DFT results

Zn2Sn2SSe2Te (space group Pmm2) / r2SCAN meta-GGA / volume of the unit cell 188.4 Å³ / number of atoms in the cell 8
Rb$_{2}$SrGe$_{4}$ (space group R3m) / HSE06 hybrid DFT / cell volume V (hexagonal axes, 21 atoms) 677.7 Å³
Li$_{2}$CoSe$_{2}$ (space group Pmma) / r2SCAN meta-GGA / cell volume V 404.6 Å³ / number of atoms in the cell 20 / volume per atom 20.23 Å³
Cd3Hg2S5 (space group R3m) / PBEsol+D3 / unit-cell volume (hexagonal axes) 734.7 Å³ / number of atoms in the cell 30